Formula  Symmetry  Case  Functional  Remark  Result  lab value
TaNi₂Ga  P4/mmm, #123  -  HSE06 hybrid DFT  -  density of states within about 0.2 eV of the Fermi level 0.521 states/eV per atom; mean Fermi velocity 5.665 10⁵ m/s  -
Hf₄CN₃  Cmmm, #65  -  HSE06 hybrid DFT  -  density of states within about 0.2 eV of the Fermi level 0.214 states/eV per atom  -
V2Nb2CN3  P4mm  on the lattice of Ti2Nb2CN3  HSEsol  -  density of states within about 0.2 eV of the Fermi level 0.548 states/eV per atom  -
AlB7N4P4  Cm  sheet, 2 layers  r2SCAN+D4  -  density of states within about 0.2 eV of the Fermi level 0.048 states/eV per atom  -
TiSiSb  P4/nmm, #129  -  vdW-DF-cx  -  density of states within about 0.2 eV of the Fermi level 0.455 states/eV per atom  -
MoNi₇  P6̄m2, #187  biaxially strained by -1% in the (0001) plane  r2SCAN meta-GGA  -  density of states within about 0.2 eV of the Fermi level 1.086 states/eV per atom; energy relative to the unstrained cell 3.281 meV/atom; mean in-plane stress, positive in tension -4.833 GPa  -
Sc₃PtAu₂  P4/mmm, #123  constrained to the Sc₃PtNi₂ lattice  r2SCAN meta-GGA  doubtful  density of states within about 0.2 eV of the Fermi level 0.661 states/eV per atom  -
BaRuP  P4/nmm, #129  -  DFT-LDA  -  density of states within about 0.2 eV of the Fermi level 0.627 states/eV per atom  -
TaFeTe₂  P3m1, #156  two-dimensional crystal, 3-layer stack  r2SCAN+D3(BJ)  -  density of states within about 0.2 eV of the Fermi level 0.213 states/eV per atom; spin polarisation near the Fermi level -84.55 %; largest spin moment on one atom 1.470 μB  -
ZrVW  Imma, #74  -  r2SCAN meta-GGA  -  density of states within about 0.2 eV of the Fermi level 1.185 states/eV per atom; Drude plasma energy (mean over directions) 3.957 eV; resistivity times mean free path, ρλ (mean over directions) 10.45 10⁻¹⁶ Ω m²  -
Si₄CGe₃  Amm2, #38  -  GGA-PBEsol  -  density of states within about 0.2 eV of the Fermi level 0.090 states/eV per atom  -
CaAg₅Si  P4/mmm, #123  constrained to the CaPd₅Si lattice  PBEsol+SOC  -  density of states within about 0.2 eV of the Fermi level 0.365 states/eV per atom  -
LuPt₂Si₂  I4/mmm, #139  constrained to the LuCr₂Si₂ lattice  OFR2  -  density of states within about 0.2 eV of the Fermi level 0.377 states/eV per atom  -
W₂IrPt  P4/mmm, #123  -  r2SCAN meta-GGA  doubtful  density of states within about 0.2 eV of the Fermi level 0.469 states/eV per atom; mean Fermi velocity 5.675 10⁵ m/s; Drude plasma energy (along c) 4.765 eV  -
ScAu₂Sb  P4/mmm, #123  -  HSE06 hybrid DFT  -  density of states within about 0.2 eV of the Fermi level 0.331 states/eV per atom; mean Fermi velocity 7.133 10⁵ m/s  -
L12 MnNi3  Pm-3m  -1% uniaxial strain along [001]  r2SCAN+rVV10  -  density of states within about 0.2 eV of the Fermi level 0.483 states/eV per atom; mean Fermi velocity 4.670 10⁵ m/s; spin polarisation near the Fermi level -25.18 %; largest spin moment on one atom 3.594 μB; energy relative to the unstrained cell 0.658 meV/atom; uniaxial stress, positive in tension -1.666 GPa  unstrained MnNi3 (Cu3Au type, ordered, Pm-3m): ordered moment 3.18 μB (for Mn, 298 K, neutron diffraction)
fcc Ir  Fm-3m  +1.5% biaxial strain in the (110) plane  r2SCAN meta-GGA  -  density of states within about 0.2 eV of the Fermi level 0.932 states/eV per atom; mean Fermi velocity 7.727 10⁵ m/s; energy relative to the unstrained cell 15.36 meV/atom; mean in-plane stress, positive in tension 11.26 GPa  -
Lu₂PtO₂  I4/mmm, #139  constrained to the La₂PtO₂ lattice  TASK  -  density of states within about 0.2 eV of the Fermi level 0.023 states/eV per atom  -
CoGaGe  F-43m  -  GGA-PBEsol  -  density of states within about 0.2 eV of the Fermi level 0.653 states/eV per atom; mean Fermi velocity 5.829 10⁵ m/s; shear modulus (Hill average) 44.25 GPa; Young's modulus (Hill average) 120.1 GPa; elastic constant C11 190.1 GPa; elastic constant C12 114.7 GPa  -
Zr₃PdNiCuAl₃  P6̄, #174  biaxially strained by +1.5% in the (112̄0) plane  r2SCAN meta-GGA  -  density of states within about 0.2 eV of the Fermi level 0.552 states/eV per atom; energy relative to the unstrained cell 4.984 meV/atom; mean in-plane stress, positive in tension 3.042 GPa  -
Cu₃Zn₂Sb  P3̄m1, #164  -  OFR2  -  density of states within about 0.2 eV of the Fermi level 0.318 states/eV per atom  -
Pt2Al3  P-3m1  +2.25% shear strain between [0001] and [1-100]  HSE03  -  density of states within about 0.2 eV of the Fermi level 0.157 states/eV per atom  -
Cu₃WAs₂  P4̄m2, #115  -  r2SCAN+rVV10  -  density of states within about 0.2 eV of the Fermi level 0.278 states/eV per atom  -
Hf2WB2  P4/mbm  -  vdW-DF-cx  -  density of states within about 0.2 eV of the Fermi level 0.445 states/eV per atom  -
(101̄0) Hf₆Si₂P surface  P6̄2m, #189  d_slab = 18.6 Å  r2SCAN+SOC  -  density of states within about 0.2 eV of the Fermi level 0.505 states/eV per atom  -
Y₂Co₂RhGe  C2/m, #12  -  LDA (VWN)  -  density of states within about 0.2 eV of the Fermi level 0.847 states/eV per atom  -
Zr3FeO  Pm-3m  -  GGA-PBEsol  not the ground state  density of states within about 0.2 eV of the Fermi level 1.005 states/eV per atom; spin polarisation near the Fermi level -27.31 %; largest spin moment on one atom 2.542 μB  -
CdHg2Te3  F222  (110) surface, 4.5 Å film  DFT-LDA  doubtful  density of states within about 0.2 eV of the Fermi level 0.329 states/eV per atom  -
BaN2  C2/c  -  r2SCAN meta-GGA  -  density of states within about 0.2 eV of the Fermi level 0.473 states/eV per atom; Drude plasma energy (mean over directions) 4.708 eV; resistivity times mean free path, ρλ (mean over directions) 12.93 10⁻¹⁶ Ω m²  -
(001) ZrIr₄Sn₆ surface  I4̄2m, #121  d_slab = 4.8 Å  SOGGA  -  density of states within about 0.2 eV of the Fermi level 0.645 states/eV per atom  -
TiNi₅  Cmmm, #65  -2% uniaxial strain parallel to [001]  GGA-PBEsol  -  density of states within about 0.2 eV of the Fermi level 1.053 states/eV per atom; energy relative to the unstrained cell 2.200 meV/atom; uniaxial stress, positive in tension -3.179 GPa  -
MgTi2N  C2/m  -  r2SCAN+rVV10  -  density of states within about 0.2 eV of the Fermi level 0.692 states/eV per atom; mean Fermi velocity 2.446 10⁵ m/s  -